* PdAu3Zn4 in Pmma: r2SCAN meta-GGA ρλ product along the least favorable axis 10.0 ×10⁻¹⁶ Ω m²